Simulation summary

1. rhombohedral BiAlO₃: PBEsol cell volume V (hexagonal axes) 329.9 Å³, number of atoms in the cell 30
2. NH₄I₇ (R3m, rhombohedral): r2SCAN cell volume V (hexagonal axes) 1891 Å³, number of formula units Z 3, volume per atom 52.53 Å³
3. EuCu2Al2 (I4/mmm): r2SCAN cell volume V (10 atoms) 181.5 Å³
4. hexagonal LiO (P63/mmc): r2SCAN cell volume V (8 atoms) 63.28 Å³
5. TlSi₂Te (P-3m1, trigonal): PBE cell volume V 229.8 Å³, number of atoms in the cell 8, volume per atom 28.72 Å³
6. TiAl₂ (P6₂22, hexagonal): HISS cell volume V 149.1 Å³, number of atoms in the cell 9
7. Al₂CS (I-42d, tetragonal): r²SCAN+rVV10 cell volume V 242.4 Å³, number of formula units Z 4
8. InGaAsBi (Cm, monoclinic): r2SCAN cell volume V (Z = 4) 482.2 Å³, volume per atom 30.14 Å³
9. Ba₂IrPtIn₄ (Amm2, orthorhombic): r2SCAN cell volume V (Z = 2) 426.5 Å³, volume per atom 26.65 Å³
10. ScCuSe₂ (R-3m, rhombohedral): PET-MAD-S 1.6 (machine-learned potential) cell volume V (hexagonal axes) 302.2 Å³, number of atoms in the cell 12
11. K₃SeO₄H (P-43m, cubic): r²SCAN+D4 cell volume V (Z = 1) 171.7 Å³
12. Rh2Pd3 (R-3m): r2SCAN cell volume V (hexagonal axes, Z = 3) 216.4 Å³, volume per atom 14.42 Å³
13. Cr₂Pt₂N (P6₃/mmc, hexagonal): PBEsol cell volume V (Z = 2) 114.2 Å³, volume per atom 11.42 Å³
14. Ta2NbSi6 (C222): MS-B86bl cell volume V 260.1 Å³, number of formula units Z 2, volume per atom 14.45 Å³
15. RuIrCo (Imm2, orthorhombic): MACE-MPA-0 (machine-learned potential) cell volume V (Z = 2) 79.20 Å³
16. HgCd2S3 (P3m1): r²SCAN+rVV10 cell volume V (Z = 1) 154.7 Å³, volume per atom 25.79 Å³